Computed values

[r2SCAN+D3(BJ)] C6H8As2O4 (P21/c): ⟨d⟩ from the As site to its 2 NNs = 1.899 Å